Computed values

r2SCAN predicts that LaCoP2 (space group P4/nmm) has a magnetic moment of 0.00 μB per formula unit. PBE+U gives BaSrNi3F10 (space group C2/m) a total magnetic moment of 0.00 μB per formula unit. r²SCAN+rVV10 gives KMn2Ta2N5 (space group Cmc2_1) a magnetic moment of 0.00 μB/formula unit. PBE predicts that Co23B3C3 (space group R3m) (remark: another spin order may be lower) has a net magnetic moment of 27.78 μB per formula unit.